First-principles data

When a native Ti interstitial in orthorhombic TiBaO3 is calculated with r2SCAN with HSE06 band edges (remark: further charges may be stable; By its imaginary polar vibration the perfect crystal would distort at 0 K, and these numbers are for the undistorted form), the zero-phonon transition energy for hole capture by the q = +3 defect is 2.37 eV, the Franck–Condon shift for hole capture at charge +3 is 0.69 eV, the PL peak position for radiative hole capture by the +3 charge state is 1.67 eV and the photoluminescence linewidth at room temperature for recombination of a valence-band hole with the defect in charge state +3 is 0.56 eV. We ran HSE06 on tetragonal Li2TeO4 (P4_122) and found that its calculated bandgap energy is 4.43 eV. When MgPNS2 (R-3) is calculated with r2SCAN+rVV10, the ρ_calc is 1.93 g/cm^3, the E_hull (compound itself excluded from the hull) is 173 meV/atom and the cohesive energy is 4.07 eV per atom. When rhombohedral Cd3BeS2Se2 (R3m) is calculated with r2SCAN, the formation enthalpy is -0.77 eV per atom.